Computed values

We ran r2SCAN on La2YCo2 [C2/c] and found that its Curie–Weiss temperature is 189 K. When AsBa₂Rh₆Sn [R-3] is calculated with r2SCAN, the EFG tensor eigenvalue V_zz for Sn is -18.3 ×10²¹ V/m², the quadrupole asymmetry parameter for tin is 0.00, the EFG tensor eigenvalue V_zz for As is 5.20 ×10²¹ V/m², the quadrupole asymmetry parameter for arsenic is 0.00, the modulus of the arsenic nuclear quadrupole coupling e²Qq/h is 39.1 MHz and the maximum arsenic nuclear quadrupole resonance (NQR) frequency is 19.6 MHz. We ran r2SCAN on BaYAu [P4/nmm] and found that its real dielectric function ε_1(633 nm) is -3.0 and its ε″(633 nm) is 10. We ran r²SCAN+D3(BJ) on C₃I₃N₃ [R-3c] (at a pressure of 4.5 GPa) and found that its mean atomic volume is 18.1 Å3/atom.